Simulation summary

At the r2SCAN meta-GGA level, NbTa15 [Cmmm] shows a convex hull distance ΔE_hull of 9 meV per atom, an E_coh of 7.86 eV atom⁻¹, an electronic density of states at the Fermi level N(EF) of 1.27 per eV per atom, a band-structure Sommerfeld coefficient γ_band of 48.0 mJ/(mol K²), a volumetric mass density of 16.14 g/cm³ and a formation enthalpy with spin-orbit coupling of -0.001 eV atom⁻¹.
According to r2SCAN meta-GGA, CoRhAl2 [Fm-3m] has a convex hull distance ΔE_hull of 18 meV per atom, an E_coh of 5.17 eV atom⁻¹, an electronic density of states at the Fermi level N(EF) of 0.24 per eV per atom, a band-structure Sommerfeld coefficient γ_band of 2.32 mJ/(mol K²) and a volumetric mass density of 7.19 g/cm³.
According to r2SCAN meta-GGA, Zn2FeLa2Ge4 [I4/mmm] has a convex hull distance ΔE_hull of 114 meV per atom, an E_coh of 3.90 eV atom⁻¹, an electronic density of states at the Fermi level N(EF) of 0.34 per eV per atom, a band-structure Sommerfeld coefficient γ_band of 7.20 mJ/(mol K²) and a volumetric mass density of 7.00 g/cm³.
At the PBEsol+DMFT level, Co8Pd [I4/mmm] shows an electronic specific-heat coefficient γ of 163.80 mJ/(mol K²).
According to PBEsol+DMFT, infinite-layer CuSrO2 [P4/mmm] (+1.6% biaxial (001) strain at constant perpendicular cell length) has an electronic specific-heat coefficient γ of 2.668 mJ/(mol K²).
According to r²SCAN+rVV10, BiGaSr2Sb [Pmmn] has a convex hull distance ΔE_hull of 79 meV per atom, an E_coh of 3.30 eV atom⁻¹, an electronic density of states at the Fermi level N(EF) of 0.35 per eV per atom, a band-structure Sommerfeld coefficient γ_band of 4.10 mJ/(mol K²), a volumetric mass density of 5.71 g/cm³ and a formation enthalpy with spin-orbit coupling of -0.849 eV atom⁻¹.
At the r²SCAN, harmonic level, Ga3CoYGe [Cmcm] (element: Ga) shows a ratio of the frequencies just above and just below the lowest phonon gap in r2SCAN (1 for a gapless spectrum) of 1.12, a phonon zero-point energy computed with the r2SCAN functional of 28.9 meV per atom, an entropy of lattice vibrations at 298 K at the r2SCAN level of 210.6 J/(mol K), a centroid of the Ga-projected phonon DOS calculated with r2SCAN of 148 cm⁻¹, an average force constant of the Ga atoms from the r2SCAN meta-GGA of 102 N/m and a square root of the one-axis MSD of gallium atoms at 0 K calculated with the r²SCAN functional of 0.0438 angstrom.
At the r2SCAN meta-GGA level, Zn4Cu2Ti [Cmmm] shows a convex hull distance ΔE_hull of 94 meV per atom, an E_coh of 2.72 eV atom⁻¹, an electronic density of states at the Fermi level N(EF) of 0.32 per eV per atom, a band-structure Sommerfeld coefficient γ_band of 5.25 mJ/(mol K²) and a volumetric mass density of 7.60 g/cm³.
According to PET-OMAD, anharmonic (SCPH), at 300 K, on a structure that the potential relaxed and DFT didn't, Hg2AgBSe4 [I-4] (temperature: 300) has a mean atomic volume at 300 K by SCPH with a machine-learned force field (MLFF) of 23.63 Å³/atom and a vibrational entropy at 300 K from SCPH with a machine-learning potential of 328.8 J/(mol K).
According to r2SCAN meta-GGA, AlNb4 [Fmmm] has a convex hull distance ΔE_hull of 84 meV per atom, an E_coh of 5.99 eV atom⁻¹, an electronic density of states at the Fermi level N(EF) of 0.84 per eV per atom, a band-structure Sommerfeld coefficient γ_band of 9.90 mJ/(mol K²) and a volumetric mass density of 7.54 g/cm³.
At the r2SCAN meta-GGA level, Au6Ag3Mn [P-1] shows a convex hull distance ΔE_hull of 23 meV per atom, an E_coh of 3.36 eV atom⁻¹, an electronic density of states at the Fermi level N(EF) of 0.28 per eV per atom, a band-structure Sommerfeld coefficient γ_band of 6.6 mJ/(mol K²), a volumetric mass density of 15.01 g/cm³ and a formation enthalpy with spin-orbit coupling of -0.120 eV atom⁻¹.
According to r2SCAN meta-GGA, WVN2 [P-62m] has an αV/3 (300 K) of 4.821 10⁻⁶/K, a Grüneisen coefficient at a temperature of 300 K of 1.695, a molar heat capacity at constant pressure and 300 K of 74.16 J/(mol K) and a standard entropy at 298.15 K of 60.64 J/(mol K).